Calculated properties

- perovskite CdTiO3 in Pnma, orthorhombic: r2SCAN elastic tensor component C11 333 GPa, elastic tensor component C12 142 GPa, elastic tensor component C13 160 GPa, elastic tensor component C22 354 GPa, elastic tensor component C23 131 GPa, elastic tensor component C33 346 GPa
- Ge2MoF8 in P-1, triclinic: r²SCAN+U+rVV10 elastic tensor component C11 36.0 GPa, elastic tensor component C12 14.3 GPa, elastic tensor component C13 13.3 GPa, elastic tensor component C22 47.9 GPa, elastic tensor component C23 19.5 GPa, elastic tensor component C33 47.8 GPa